Simulation summary

Calculations on strained GaP:Mg with N_Mg = 1.5×10¹³ cm⁻³ and ε = +0.5% with effective-mass theory with HSE06 parameters and dopant level, in ionisation statistics yield a freeze-out temperature of 52.6 K.